DFT results

Compound	Symmetry	Method	Momentum relaxation time of holes [fs]	Hole mobility along c, where the crystal is tetragonal, trigonal or hexagonal [cm²/(V s)]	Hole mobility from full matrix elements, along the best axis [cm²/(V s)]	Size of the Seebeck coefficient with 10¹⁸ holes per cm³, by that model [μV/K]	Holes' density-of-states mass on HSE06's bands [mₑ]	Electron mobility in the basal plane, where the crystal is tetragonal, trigonal or hexagonal [cm²/(V s)]
YAgTe2	P-42_1m	PBEsol, with HSE06's band energies	27	93	120	400	0.43	56